DFT results

## FrSbSnTe3 (space group P21/m, no. 11)
r2SCAN+rVV10 results
energy above the convex hull: 4 meV per atom
mass density: 5.77 g/cm^3
formation energy with SOC: -0.497 eV/atom

## AuInSe3Sn(010) slab (space group Cmcm, no. 63), 13.9-Å-thick slab
HISS+SOC results
calculated energy band gap: 1.74 eV

## ScAu on Si(111)
r2SCAN with HSE06 band edges results
remark: this method failed its lab check
electron Schottky barrier: 0.22 eV
hole Schottky barrier: 0.90 eV

## ClO3SeSm (space group Pnma, no. 62), oxygen self-interstitial, chemical potentials set by the host's decomposition products
r2SCAN with HSE06 band edges results
remark: further charges may be stable
defect formation energy at mid-gap: 2.32 eV

## Cr2KO8RbSr (space group R3m, no. 160), biaxial ε∥ = +4.5%, (0001) plane
HSE results
calculated smallest valence-to-conduction band gap at the same k-point: 4.571 eV
energy difference ΔE with respect to the unstrained lattice: 13.03 meV per atom
mean in-plane stress σ∥ (positive = tensile): 2.749 GPa

## Er2MgSe4 spinel, T/K = 300
r2SCAN+rVV10 results
frequency below which phonons contribute 50% of κL in 100 nm grains: 44 cm^-1
frequency below which phonons contribute 90% of κL in 100 nm grains: 118 cm^-1

## Sr3NiFe2O9 (space group P-3m1)
r2SCAN+U results
main component Vzz of the EFG tensor at Ni: 0.14 ×10²¹ V/m²
EFG asymmetry parameter η at the Ni site: 0.00
Ni quadrupolar coupling constant CQ (absolute value): 0.560 MHz
frequency of the uppermost Ni NQR line: 0.280 MHz
main component Vzz of the EFG tensor at Fe: 0.00 ×10²¹ V/m²

## Al3Ga3S3Se2Te (space group P31m, no. 157), biaxial ε∥ = -2%, (0001) plane
r2SCAN+D3(BJ) results
remark: without LO-TO splitting
ω_max(Γ): 443 cm^-1

## Ir4La2ScSi3 (space group P-4m2, no. 115)
r²SCAN results
Sc quadrupolar coupling constant CQ (absolute value): 12.5 MHz
frequency of the uppermost Sc NQR line: 2.67 MHz

## Sc(SH)S (space group Cmc21)
the study of doping limits (r2SCAN+rVV10, against HSE06's band edges) results
n-type doping limit (E_CBM − EF): 0.44 eV
p-type Fermi-level pinning energy above the valence-band maximum: 0.23 eV

## SrAg2ZrF8 (space group Pmmm)
r2SCAN + SOC results
hole-band spin splitting: 0.00 meV
k-linear spin-splitting coefficient of the valence band: 0.00 eV Å
spin splitting of the conduction band: 0.00 meV
linear spin-splitting coefficient of the conduction band: 0.00 eV Å

## In4SnSe7 (space group Pc)
r2SCAN+rVV10 results
occupation n_4p per Se atom: 4.5
band center ε_4p − E_VBM of occupied Se states: -2.08 eV